Calculated properties

| crystal | symmetry | case | theory | result |
|---|---|---|---|---|
| KNaTe | Pnma | Sb on Te's site | r²SCAN+rVV10 with HSE06 band edges | ZPL for capture of a valence-band hole (initial charge state -1) 1.47 eV; lattice relaxation energy for hole capture by the -1 charge state 0.41 eV; mean phonon energy ħω for hole capture at q = -1 20 meV; S (Huang–Rhys, lower bound) for h⁺ capture at q = -1 20.9; classical hole capture barrier from the configuration coordinate diagram (initial charge -1) 0.67 eV; free-to-bound emission peak (radiative hole capture, initial q = -1) 1.05 eV |
| monoclinic B6 Fe4 O12 S1 | Cm | - | r²SCAN+U | average net Bader charge per Fe atom 1.41 e; average net Bader charge per B atom 2.45 e; average net Bader charge per O atom -1.59 e; average net Bader charge per S atom -1.18 e |
| orthorhombic Ir2 Mo1 | Cmcm | - | r²SCAN | calculated SOC-corrected band gap 0.00 eV |
| tetragonal Hf8 Pt1 | I4/mmm | - | SevenNet-l3i5 (machine-learned potential) | volume 21 A^3/atom |
| monoclinic Si4 Ta2 Ti3 | P21/c | - | r²SCAN | volume 15 A^3/atom |
| Y5Ge2O12 | C2/m | - | r²SCAN | rms displacement u_rms of Y along [100] at T = 298 K 0.063 Å; RMS atomic displacement (Y, b axis, 298 K) 0.063 Å; square root of the c-axis mean-square displacement (MSD) of Y at 298 K 0.066 Å; rms displacement u_rms of Ge along [100] at T = 298 K 0.061 Å; RMS atomic displacement (Ge, b axis, 298 K) 0.057 Å; square root of the c-axis mean-square displacement (MSD) of Ge at 298 K 0.072 Å |
| monoclinic Ir1 Se4 Ta1 | Cm | - | r²SCAN+rVV10 | EFG tensor eigenvalue Vzz for Ta -20.3 ×10²¹ V/m²; (Vxx − Vyy)/Vzz at the Ta site 0.26; absolute value of eQV_zz/h at the tantalum nucleus 1553 MHz; max. NQR freq. (Ta) 330 MHz |
| monoclinic ordered Sc0.125Al0.875N | Cm | antisite Al on the Sc sublattice (Al(Sc)) | DD-RSH-CAM | 0–0 transition energy for electron capture starting from charge state +1 5.74 eV; Franck–Condon shift for electron capture at charge +1 0.90 eV; average phonon energy for electron capture in charge state +1 73 meV; lower-bound Huang-Rhys factor for capture of an electron by the defect with charge +1 12.3; classical ΔEb for nonradiative electron capture at charge +1 6.55 eV; peak photon energy emitted if electron capture by the +1 charge state is radiative 4.84 eV |
| MgSnSb2 | Pna21 | - | r²SCAN+rVV10 | formation enthalpy -0.2 eV atom⁻¹ |
| monoclinic Cu1 Sn1 | P21/m | - | SevenNet-l3i5 (machine-learned potential) | formation enthalpy 0.0 eV atom⁻¹ |
| BeCd2ZnS4 | R3m | - | GGA-PBEsol | formation enthalpy -0.7 eV atom⁻¹ |
| orthorhombic Cd2 O3 Zn1 | Imm2 | at T = 300 K | r²SCAN | phonon thermal conductivity (κph) 10 W/(m K); kL (no isotope scattering) 11 W/(m K); κph with boundary scattering for 100 nm grains 6.9 W/(m K); lattice thermal diffusivity αL 4.4 mm²/s; isochoric heat capacity per unit volume 2.37 MJ/(m³ K); mode-heat-capacity-weighted average anharmonic linewidth as a percentage of frequency 1.3 |
| monoclinic Hf1 Se3 Tl2 | P21/m | Al-on-Hf substitution (Al(Hf)), at the allowed chemical potentials that minimize its formation energy | r²SCAN+rVV10 with HSE06 band edges | ΔHf (EF = E_VBM + Eg/2) 0.16 eV |
| CaMnSi2O6 | C2/c | - | r²SCAN+U | vibrational Helmholtz energy A_vib at 50 K 84 meV/atom; vibrational Helmholtz energy A_vib at 100 K 83 meV/atom; vibrational Helmholtz energy A_vib at 200 K 76 meV/atom; vibrational Helmholtz energy A_vib at 298 K 63 meV/atom; vibrational Helmholtz energy A_vib at 600 K -11 meV/atom; vibrational Helmholtz energy A_vib at 1000 K -162 meV/atom |
| cubic Cr2 V1 W1 | Fm-3m | - | PET-OMAD-S (machine-learned potential) | GH 89.16 GPa; VRH Young's modulus 238.2 GPa; elastic stiffness coefficient c11 416.1 GPa; elastic stiffness coefficient c12 155.4 GPa; elastic stiffness coefficient c44 68.85 GPa; Poisson's ratio (Hill) 0.336 |
| triclinic F1 Mn3 O5 | P-1 | - | r²SCAN+U | shear modulus 93.3 GPa; elastic modulus (E) 243 GPa; Poisson's ratio 0.30; ρ_calc 4.96 g/cc; bulk modulus −V(∂P/∂V) 201 GPa; universal elastic anisotropy index 1.5 |